Computed values

crystal & space group & case & method & remark & result \\
\hline
In0.625Al0.375As/InAs0.4375P0.5625 on In0.8125Al0.1875As(001) & - & - & HSE06 + SOC & - & CBM of the second layer relative to the first layer -0.231 eV; VBM of the first layer relative to the second layer 0.061 eV; computed band gap E_g of the first layer 0.997 eV; computed band gap E_g of the second layer 0.826 eV \\
MgRu6P4 & #187 & - & r2SCAN meta-GGA & - & superconducting transition temperature for μ* = 0.10 0.79 K; superconducting transition temperature for μ* = 0.16 0.13 K \\
Re2FeSi(112) surface & #44 & - & r2SCAN meta-GGA & - & specific surface energy 2.47 J m-2 \\
monoclinic HfO2 & #14 & hydrogen at an interstitial site paired with tantalum substituting for hafnium (H(i)–Ta(Hf)) & HSE06 hybrid DFT & - & (+2/0) transition level above the valence band 3.65 eV; (+2/0) transition level below the conduction band 2.03 eV; (0/-1) acceptor level above the valence band 4.98 eV; (0/-1) acceptor level below the conduction band 0.71 eV; (-1/-2) double acceptor level above the valence band 5.50 eV; (-1/-2) double acceptor level below the conduction band 0.18 eV \\
Sc2TaWC4 & P2/m & - & r2SCAN meta-GGA & - & ħω_p 4.88 eV; square root of the mean-square Fermi velocity 6.64 ×10⁵ m/s; resistivity–mean free path product (ρλ) 14.0 ×10⁻¹⁶ Ω m²; lowest free-carrier plasma energy 4.61 eV; max. plasma freq. 5.05 eV; ρλ product along the best axis 13.4 ×10⁻¹⁶ Ω m² \\
angelellite (Fe4O3(AsO4)2) & #2 & - & HSE06 fit to orders, Monte Carlo & classical, and 99 K with the quantum factor & T_N (HSE06, fit to magnetic configurations) 71 K \\
CdHg3Te4 & #121 & -1% equibiaxial strain in (100) & PET-OMAD-S (machine-learned potential) & - & volume per atom 34.4 Å^3/atom \\
Ir3Al3Si & #166 & - & HSE06 hybrid DFT & - & heat of formation -0.82 eV atom⁻¹ \\
merwinite (Ca3MgSi2O8) & - & - & r2SCAN meta-GGA & - & B/G ratio 1.98; speed of sound (longitudinal) 7.45 km s⁻¹; shear-wave speed c_s 4.09 km s⁻¹; average sound speed v_avg 4.56 km s⁻¹; Debye temperature 598 K; κ_L,min 1.7 W/(m K) \\
PdAu2Se & #63 & - & r2SCAN meta-GGA & - & D_calc 13.01 g/cc; E_coh 3.37 eV atom⁻¹; density of states at the Fermi level 0.334 per eV per atom \\
amorphous aluminum magnesium oxynitride (Al0.53Mg0.47O1.102N0.109) & - & - & r2SCAN+rVV10 & a learned potential made the glass; this method failed its lab check; its conductivities tend to be low & Allen–Feldman thermal conductivity κ_AF at 300 K 1.47 W/(m K); thermal diffusivity at 300 K 0.595 mm²/s \\
Pb2I3Cl & #164 & - & r2SCAN+rVV10 & - & computed energy band gap 2.51 eV \\
WCrFe & Imma & Nb substituting for W, 1 in 12 & r2SCAN meta-GGA & - & unit-cell edge length a 4.630 Å; b-axis lattice constant 4.856 Å; c lattice constant 6.599 Å; mean dopant-site bond length (CN = 16) 2.814 Å; lattice volume change on a per-atom basis 0.524 % \\
α-Sr3(PO4)2 & R-3m & electrons & HSE06 + SOC & - & largest ratio of power factor to scattering time at 300 K 7.3 ×10¹⁰ W/(m K² s); largest ratio of power factor to scattering time at 600 K 21 ×10¹⁰ W/(m K² s); largest ratio of power factor to scattering time at 900 K 39 ×10¹⁰ W/(m K² s) \\
La2MnAu3Ge4 & #115 & - & r2SCAN meta-GGA & - & volume per atom 20.8 Å^3/atom \\
galena (PbS) & - & +3% shear deformation between [110] and [001] & r2SCAN+rVV10 & - & strain energy per atom 1.476 meV/atom; shear stress 0.602 GPa \\
Mg2InSbN4 & #31 & potassium at an interstitial site (K(i)) & r2SCAN meta-GGA & may include the filling of a band & single-atom potassium binding energy in the host -4.29 eV; voltage for inserting one potassium atom -4.29 V \\
ScRu2Sn & #123 & 119Sn Mössbauer spectroscopy & r2SCAN meta-GGA & - & δ(Sn) relative to CaSnO3 or SnO2 1.24 mm/s; quadrupole splitting (QS) at the Sn site -0.82 mm/s; principal component of the electric field gradient at the tin site 9.86 ×10²¹ V/m²; asymmetry parameter η of the Sn EFG tensor 0.00 \\
K3SrCd2Cl9 & #164 & - & r2SCAN+rVV10 & - & 3p orbital population per K atom (occupied states) 6.0; barycentre of the filled part of the K 3p band referenced to the valence band edge E_v -11.91 eV; 4d orbital population per Cd atom (occupied states) 10; barycentre of the filled part of the Cd 4d band referenced to the valence band edge E_v -6.44 eV; 3p orbital population per Cl atom (occupied states) 5.8; barycentre of the filled part of the Cl 3p band referenced to the valence band edge E_v -1.13 eV \\
Sb2O2S & #11 & - & HSE06 hybrid DFT & - & computed energy band gap 2.97 eV \\
CrRh6Ir2 & C2/m & - & r2SCAN meta-GGA & - & average Bader charge of Cr 1.03 e; average Bader charge of Rh -0.06 e; average Bader charge of Ir -0.33 e \\
MgNi2Ga & #123 & - & DFT (PBEsol) & - & lowest zone-center optical phonon frequency (negative if imaginary) 142.9 cm^-1 \\
Mg2InNbN4 & #31 & - & r2SCAN meta-GGA & - & 5s orbital population per In atom (occupied states) 0.8; barycentre of the filled part of the In 5s band referenced to the valence band edge E_v -6.06 eV; 5p orbital population per In atom (occupied states) 1.2; barycentre of the filled part of the In 5p band referenced to the valence band edge E_v -3.56 eV; 4d orbital population per Nb atom (occupied states) 3.2; barycentre of the filled part of the Nb 4d band referenced to the valence band edge E_v -2.72 eV \\
TlAlIrO6 & #163 & - & r2SCAN meta-GGA & - & formation energy relative to the convex hull 62 meV/atom; E_coh 4.74 eV atom⁻¹; D_calc 8.33 g/cc; spin-orbit-corrected formation energy per atom -1.423 eV atom⁻¹ \\